According to DFT-HSE06, ThCuAsO in P4/nmm has a computed band gap E_g of 0.0 eV. According to WC, Na2Li2ZrS2O2 in C2/m has a computed E_g (direct) of 1.640 eV. At the DFT-r2SCAN level, CaLa2PdO6 in P21/c shows a phonon cutoff frequency of 647 cm-1, a frequency of the highest longitudinal optical (LO) mode at the Γ point of 647 cm-1, an arithmetic mean of the phonon frequencies of 310 cm-1, a θ_D (from mean phonon frequency) of 595 K, a largest phonon DOS gap of 47 cm-1 and a ZPE of 57.7 meV atom⁻¹. At the r2SCAN shifted to the HSE06 gap level, AuNb(PO4)2 in C2/m shows a static refractive index n(0) of 1.83, a high-frequency dielectric constant ε_∞ of 3.34, an optical constant n at 589 nm of 1.90, a zero-frequency electronic birefringence Δn(0) of 0.035, a birefringence Δn at 589 nm of 0.052 and an energy at which direct absorption first reaches 1 per micrometre of 2.66 eV. At the DFT-r2SCAN level, the gallium 2p core state in Gd3GaO6 in Cmc21 (reference: gallium, in space group 64) shows a core-level binding energy referenced to the VBM of 1115.15 eV, a ΔBE of -1.25 eV, an initial-state BE shift of -3.17 eV and a core-hole screening contribution to the binding energy shift of 1.92 eV. At the DFT-r2SCAN level, NaCaBe2(BO3)2F in Cc shows a bulk modulus B_0 of 80 GPa. At the r2SCAN shifted to the HSE06 gap level, Zn(IO3)2 in P21 shows an energy at which direct absorption first reaches 1 per micrometre of 4.82 eV, a computed optical absorption onset relative to E_g of 0.07 eV, an energy at which direct absorption first reaches 10 per micrometre of 5.13 eV, an optical absorption coefficient for vertical transitions at a wavelength of 589 nm of 0.00 per μm and a maximum theoretical PV efficiency for a 0.5-micrometer-thick absorber (direct absorption only) of 0.0 %. At the DFT-r2SCAN level, Sc3Zr4Al in Immm shows an elastic constant C44 of 19.0 GPa, an elastic constant C55 of 63.7 GPa and an elastic constant C66 of 49.6 GPa. According to r2SCAN+rVV10, P6/mmm YSi2(11-20) on Fd-3m ZnAl2S4(111) has a d_min (film–substrate) of 2.52 angstrom and an interface dipole of -0.25 eV. At the DFT-HSE06 level, a neutral vacant O site (next to 1 Cd and 5 Mg) in Mg3Cd4ZnO8 in Pmm2 (32-atom supercell, elemental reference states) (remark: doubtful: it includes the strain energy of another functional's geometry) shows a defect formation energy of 4.8 eV. At the DFT-r2SCAN level, Pt7Al2Sn in I4/mmm shows an unscreened free-carrier plasma energy ħω_p of 3.84 eV, a smallest principal value of unscreened ħω_p of 3.23 eV, a ħω of the lowest plasmon of 17.38 eV, a LSPR quality factor −ε′/ε″ (λ = 633 nm) of 0.24, an α_s (opaque sample) of 36 % and a fraction of daylight transmitted by a 10-nm-thick film of 18 %. At the r2SCAN+U level, LiMgVF6 in P42nm shows a magnitude of C_Q(Mg) of 3.34 MHz, a maximum magnesium nuclear quadrupole resonance (NQR) frequency of 0.995 MHz, a vanadium electric field gradient (V_zz) of -9.28 ×10²¹ V/m², an EFG asymmetry parameter η at the V site of 0.13, a magnitude of C_Q(V) of 11.7 MHz and a maximum vanadium nuclear quadrupole resonance (NQR) frequency of 2.50 MHz. At the DFT-r2SCAN level, cubic Laves phase HoIr2 shows an energy of the highest-frequency phonon mode of 28 meV. According to DFT-r2SCAN, BaAg2Si2 in P4/nmm has an avg. Bader charge (Ba) of 1.27 e, an avg. Bader charge (Ag) of -0.43 e and an avg. Bader charge (Si) of -0.20 e. At the r2SCAN+rVV10 level, tetragonal InGaAs2 (100) [zincblende (110)] covered by orthorhombic BaPbO3 (001) shows a work of separation W_sep of 1.92 J m⁻², a d_min (film–substrate) of 1.82 angstrom and an interface dipole of 0.665 eV. At the r2SCAN+rVV10 level, CsAg2I2Br in P21/m shows a ΔE_f of -0.9 eV/atom. At the r2SCAN shifted to the HSE06 gap level, K2Ru(NO)(NO2)2Cl3 in P21/m shows an energy at which direct absorption first reaches 1 per micrometre of 3.64 eV, a computed optical absorption onset relative to E_g of 0.12 eV, an energy at which direct absorption first reaches 10 per micrometre of 4.05 eV, an optical absorption coefficient for vertical transitions at a wavelength of 589 nm of 0.00 per μm and a maximum theoretical PV efficiency for a 0.5-micrometer-thick absorber (direct absorption only) of 0.6 %. At the r2SCAN+U level, CsLi2UBr6 in C2/c shows an energy above the ground-state hull of 67 meV atom⁻¹ and a D_calc of 3.63 g/cc. According to DFT-r2SCAN, Zn2GaSbO6 in R3 has an electron Fröhlich parameter α_e of 1.24, a polaronic binding energy of a conduction electron of 83 meV, a polaron mass for electrons of 0.31 m_0, a Fröhlich α (holes) of 4.90, an E_bind of the hole polaron of 347 meV and a polaron-renormalized hole effective mass of 16 m_0. At the DFT-HSE06 level, a Mn interstitial defect in beta-Si3N4 shows a ZPL (e⁻ capture at q = +2) of 2.93 eV, a Franck–Condon shift for electron capture at charge +2 of 0.57 eV, a mean phonon energy of the q → q − 1 electron-capture transition with q = +2 of 89 meV, a Huang–Rhys factor S (lower bound, electron capture, q = +2) of 6.4, a classical electron capture barrier ΔE_b (initial charge +2) of 2.45 eV and an emission maximum assuming radiative electron capture by a center of charge +2 of 2.36 eV. At the r2SCAN + spin-orbit coupling level, valence-band holes in Ba3Se2S in Immm shows a Seebeck coefficient at 600 K and a carrier concentration of 1e+18 cm⁻³ of 692 μV K⁻¹, a Seebeck coefficient at 600 K and a carrier concentration of 1e+19 cm⁻³ of 495 μV K⁻¹, a Seebeck coefficient at 600 K and a carrier concentration of 1e+20 cm⁻³ of 304 μV K⁻¹ and a Seebeck coefficient at 600 K and a carrier concentration of 1e+21 cm⁻³ of 140 μV K⁻¹. According to r2SCAN with HSE06 band edges, a native Mg interstitial in K2MgH4 in I4/mmm (Δμ from equilibrium with the host's decomposition products) (remark: further charges may be stable) has a formation energy at the VBM for charge state +2 of -2.42 eV, a formation energy at the VBM for charge state +1 of 0.44 eV and a formation energy at the VBM for charge state 0 of 3.68 eV. According to MACE-MPA-0 (machine-learned potential), SC16 GaAs (+2% axial strain along [110] at fixed cross-section) has a strain energy E_s of 2.657 meV atom⁻¹ and a uniaxial stress σ (positive in tension) of 1.913 GPa. At the r2SCAN+rVV10 level, K3Pb2NpTe6 in C2/m shows an absolute value of the spin moment μ_S at the Np site (SOC included) of 3.05 μ_B.